At the r²SCAN+rVV10 level, a statistically disordered mixed crystal of Si<sub>x</sub>Cr<sub>1−x</sub>Se<sub>2</sub> (x = 0.625) (P2<sub>1</sub>/c, No. 14) shows an average magnitude of the local Cr spin moment (atomic spheres) of 2.26 μB and an average magnitude of the local Se spin moment (atomic spheres) of 0.07 μB. According to r2SCAN, a statistically disordered mixed crystal of (Ti<sub>x</sub>Cr<sub>1−x</sub>)<sub>2</sub>GeC (x = 0.75) (P6<sub>3</sub>/mmc, No. 194) has an average magnitude of the local Cr spin moment (atomic spheres) of 1.83 μB and an average magnitude of the local Ti spin moment (atomic spheres) of 0.05 μB.